* trigonal Ti2C [No. 166]: DFT (r2SCAN) net magnetization 0.00 μ_B/atom
* ReAg8 [I4/mmm]: r2SCAN+rVV10 V/N 16.9 Å³/atom
* Mg3P2 [P-3m1]: hybrid DFT (HSE06) ΔEf -0.75 eV atom⁻¹ [experiment: Mg3P2 (Ia-3): formation enthalpy -0.962 eV/atom (298 K)]
* Al3GaSb2Bi2 [No. 42], -3% [010] uniaxial strain, lateral dimensions fixed: CAM-B3LYP+SOC calculated VBM–CBM gap 2.55 eV
* strontium iron titanium oxide (Sr2FeTiO6) [No. 225]: DFT (r2SCAN) mean Fe spin moment together with the spin it induces in its surroundings 3.96 μ_B
* AuGeAs [No. 160], lattice fixed to that of AuSiAs: DFT (r2SCAN) lowest zone-center optical phonon frequency (negative if imaginary) 66.84 cm⁻¹, average electronic part of the relative permittivity 11.88, static refractive index n(0) averaged over directions 3.447
* actinium nickel aluminum oxide (Ac4NiAl3O12) [No. 139]: r2SCAN+U ΔEf -3.36 eV atom⁻¹
* calcium molybdenum fluoride (CaMoF5) [No. 14]: r2SCAN+U second-order elastic constant C46 15.6 GPa
* Zn3HgS3Te [Pmm2]: DFT (PBEsol) lowest zone-center optical phonon frequency (negative if imaginary) 20.84 cm⁻¹
* C12H14AgN3O3S [No. 7]: r2SCAN+rVV10 ΔEf -0.22 eV atom⁻¹
* Rb2TlI3 [Immm], +1.5% biaxial strain in the (001) plane: evGW0@r2SCAN calculated VBM–CBM gap 5.70 eV
* Sc3Pd2Ga3 [P-62m]: DFT (r2SCAN) ε′(633 nm) -5.6, imaginary relative permittivity (2nk) at 633 nm 18
* BaSrCaMgSi2O8 [No. 156]: DFT (r2SCAN) size of the Sr NMR quadrupolar coupling CQ 37.6 MHz, maximum strontium nuclear quadrupole resonance (NQR) frequency 6.26 MHz, electric field gradient Vzz at Ca -2.67 ×10²¹ V/m², quadrupole asymmetry parameter for calcium 0.00, size of the Ca NMR quadrupolar coupling CQ 2.64 MHz, maximum calcium nuclear quadrupole resonance (NQR) frequency 0.565 MHz
* Gd2W4O15 [P21/c], at 300 K: DFT (r2SCAN) cubic anharmonic force as a percentage of the harmonic force at classical thermal displacements 14
* LaBiO3 [R-3], at 300 K: DFT (r2SCAN) wavenumber below which vibrational modes carry 50% of the heat current 41 cm⁻¹, wavenumber below which vibrational modes carry 90% of the heat current 268 cm⁻¹
* Ag5BiSe4 [Immm]: r2SCAN with spin–orbit coupling (remark: The undoped crystal's own electrons and holes change the coefficient by 10 μV/K or more up to 10¹⁹ per cm³ at 300 K, up to 10²⁰ at 600 K and up to 10²⁰ at 900 K, and the second set's often at heavier doping and lower temperature too. Those values, of which some even have their sign reversed, hang on the gap, and on giving electrons and holes the same relaxation time. r2SCAN usually makes a gap too narrow. HSE06 gives these bands a gap of 0.43 eV) Seebeck coefficient Sa of the undoped material at 300 K 20 μV K⁻¹, Seebeck coefficient Sa of the undoped material at 600 K 13 μV K⁻¹, Seebeck coefficient Sa of the undoped material at 900 K -1 μV K⁻¹, Sb (undoped, 300 K) -118 μV K⁻¹, Sb (undoped, 600 K) -50 μV K⁻¹, Sb (undoped, 900 K) -52 μV K⁻¹
* diamond cubic Si [Fd-3m], B on Si's site next to B on Si's site: DFT (r2SCAN) association energy (positive means attraction) for B_Si^1- + B_Si^1- ⇌ (B_Si-B_Si)^2- -1.04 eV
* Ra4TeSe3 [Pmmm]: hybrid DFT (HSE06) calculated Eg (direct) 2.79 eV, calculated band gap with SOC 2.53 eV, calculated direct band gap with SOC 2.53 eV
* iridium tin arsenide (IrSnAs) [No. 14]: DFT (r2SCAN) plasma frequency 3.28 eV, Fermi-surface rms average of vF 4.72 ×10⁵ m/s, ρ·λ 23.6 ×10⁻¹⁶ Ω m², minimum unscreened plasma frequency 2.51 eV, largest intraband plasma frequency 3.96 eV, electrical resistivity times electron mean free path (ρ·λ) for transport along the best axis 16.7 ×10⁻¹⁶ Ω m²
* lanthanum molybdenum oxide (LaMo2O6) [No. 4]: r2SCAN+U net magnetization 0.00 μ_B/atom
* Mg2SiO4 [P-3m1], -1.5% uniaxial strain along [1-100]: rigid-ion Morse (force field) total energy per atom referenced to zero strain 0.845 meV atom⁻¹, uniaxial stress σ (positive in tension) -1.732 GPa
* F-43m ZnS(110) on Pnma YScO3(100): r2SCAN+rVV10 interfacial work of separation 1.25 J/m2, smallest cross-interface atomic separation 1.98 angstrom, interface dipole (ID) 1.35 eV
* Pd4Au3Al [I4/mmm]: DFT-LDA V/N 14.9 Å³/atom
* Cu0.75Ag0.25GaS2 [No. 122], randomly mixed alloy: DFT (r2SCAN) average nearest-neighbor distance d(Cu–S) 2.31 angstrom, average nearest-neighbor distance d(Ag–S) 2.50 angstrom